Simulation summary

Hf-Zr-Mn-Ru compound HfZrMnRu in P4mm; r2SCAN; highest NQR transition frequency for Ru 5.26 MHz
Al2MnNiPt2Ti2 in P-4m2; r2SCAN; highest NQR transition frequency for Al 0.391 MHz